{"compound": "tetragonal RuV8", "space_group": "I4/mmm, no. 139", "method": "r2SCAN meta-GGA", "magnetic moment [μB per formula unit]": 0.00}
{"compound": "Zn3HfNbN5", "space_group": "P21", "method": "r2SCAN meta-GGA", "magnetic moment [μB/formula unit]": 0.00}
{"compound": "Pd4Co2Si3", "space_group": "Amm2", "method": "DFT (PBEsol)", "remark": "another spin order may be lower", "total magnetic moment [μB/formula unit]": 0.77}
{"compound": "monoclinic C8H12MnN10O2", "space_group": "Cc, no. 9", "method": "r2SCAN+rVV10", "total magnetic moment [μB per formula unit]": 0.00}
{"compound": "tetragonal Cu2CoAl2", "space_group": "I4/mmm, no. 139", "method": "r2SCAN meta-GGA", "remark": "other calculations of this phase find no net moment", "net moment per formula unit [μB]": 0.60}
{"compound": "CoAs2", "space_group": "Pnnm", "method": "r2SCAN meta-GGA", "net magnetic moment [μB/formula unit]": 0.00}
{"compound": "hexagonal Au3Fe2Ge", "space_group": "P6_3/mmc, no. 194", "method": "rev-vdW-DF2", "remark": "another spin order may be lower", "magnetic moment per formula unit [μB]": 6.00}
{"compound": "cubic CoV4Nb", "space_group": "F-43m, no. 216", "method": "HISS", "remark": "another spin order may be lower", "total spin moment [μB/formula unit]": 3.29}
{"compound": "cubic Al3Cr", "space_group": "Pm-3m, no. 221", "method": "DFT (PBE)", "net magnetisation [μB per formula unit]": 2.60}
{"compound": "trigonal Zr2USe6", "space_group": "P-31m, no. 162", "method": "r2SCAN+rVV10", "net magnetisation [μB per formula unit]": 0.00}
{"compound": "cubic AlZr3", "space_group": "Pm-3m, no. 221", "method": "revTPSS", "magnetic moment per formula unit [μB]": 0.00}
{"compound": "orthorhombic Cu42Ba5P10", "space_group": "Pmm2, no. 25", "method": "r2SCAN meta-GGA", "net magnetic moment [μB per formula unit]": 0.00}
{"compound": "monoclinic PdCo", "space_group": "P2_1/m, no. 11", "method": "BEEF-vdW", "remark": "another spin order may be lower", "magnetic moment [μB/formula unit]": 2.18}
{"compound": "II-Nb2Ni4O9", "method": "r2SCAN+U", "magnetic moment [μB/formula unit]": 0.00}
{"compound": "InSb2Se3S3", "space_group": "Cm", "method": "r2SCAN+rVV10", "magnetic moment [μB/formula unit]": 0.00}
{"compound": "monoclinic HfAl2S5", "space_group": "C2/m, no. 12", "method": "r2SCAN+rVV10", "total magnetic moment per formula unit [μB]": 0.00}
{"compound": "tetragonal Ni5CoFe2", "space_group": "P4/mmm, no. 123", "method": "DFT (PBEsol)", "remark": "another spin order may be lower", "magnetic moment [μB per formula unit]": 10.48}
{"compound": "tetragonal IrRu4Ti5", "space_group": "P4/mmm, no. 123", "method": "r2SCAN meta-GGA", "total magnetic moment per formula unit [μB]": 0.16}
{"compound": "rhombohedral TiCrCN", "space_group": "R3m, no. 160", "method": "DFT (PBEsol)", "remark": "another spin order may be lower", "total magnetic moment [μB per formula unit]": 1.53}
{"compound": "cubic VMoF6Cl2", "space_group": "Fm-3m, no. 225", "method": "DFT (PBE)", "remark": "not the ground state", "net magnetisation per formula unit [Bohr magnetons]": 3.0}
{"compound": "Ti3NbFe8", "space_group": "R3m", "method": "r2SCAN meta-GGA", "net magnetic moment [μB/formula unit]": 14.12}
{"compound": "orthorhombic Fe3Li8N6", "space_group": "Ibam, no. 72", "method": "r2SCAN meta-GGA", "total spin moment [μB per formula unit]": 0.96}
{"compound": "orthorhombic BaNa2Se2", "space_group": "Pnma, no. 62", "method": "r2SCAN+rVV10", "magnetic moment per formula unit [μB]": 0.00}
{"compound": "hexagonal MoVTe4", "space_group": "P-6m2, no. 187", "method": "DFT (PBE)", "magnetic moment [μB/formula unit]": 0.93}
{"compound": "EuSnF7", "space_group": "P21", "method": "DFT (PBEsol)", "total spin moment [μB/formula unit]": 6.00}
{"compound": "BaCd2", "space_group": "Imma", "method": "r2SCAN+rVV10", "net moment [μB/formula unit]": 0.00}
{"compound": "monoclinic InMg3LiO5", "space_group": "Cm, no. 8", "method": "r2SCAN+rVV10", "net magnetisation per formula unit [Bohr magnetons]": 0.00}
{"compound": "Mn4FeAu", "space_group": "P4/mmm", "method": "r2SCAN meta-GGA", "net moment per formula unit [μB]": 0.00}
{"compound": "trigonal NaHS", "space_group": "P3_112, no. 151", "method": "r2SCAN meta-GGA", "net magnetisation per formula unit [Bohr magnetons]": 0.00}
{"compound": "Co5PdAl6", "space_group": "Cmmm", "method": "r2SCAN meta-GGA", "remark": "another spin order may be lower", "magnetic moment [μB per formula unit]": 2.41}
{"compound": "GeS", "space_group": "P63mc", "method": "r2SCAN+D4", "magnetic moment [μB per formula unit]": 0.00}
{"compound": "tetragonal FeLiSe2", "space_group": "I4_1/amd, no. 141", "method": "DFT (PBEsol)", "remark": "another spin order may be lower", "magnetic moment [μB per formula unit]": 2.57}